DFT results

CoPtCuAl5 (P4mm) by DFT-r2SCAN (remark: another spin order may be lower) => net moment 0.79 μB per formula unit
ScFeC2 (Amm2) by DFT-PBEsol (remark: doubtful; other calculations of this phase find no net moment) => net moment 0.91 μB per formula unit
Os2FeSn (Fm-3m) by DFT-PBEsol => net moment 3.89 μB per formula unit
Lu2Cu2HgSe5 (R3m) by DFT-HSE06 => net moment 0.00 μB per formula unit
Bi2Sb2Te3 (R-3m) by r2SCAN+rVV10 => net moment 0.00 μB per formula unit
CeH2I3 (P-1) by r2SCAN+rVV10 => net moment 1.00 μB per formula unit
MoReTe4 (P-6m2) by r2SCAN+rVV10 (remark: another spin order may be lower) => net moment 0.97 μB per formula unit
SrIrSn2 (Cmcm) by rev-vdW-DF2 => net moment 0.00 μB per formula unit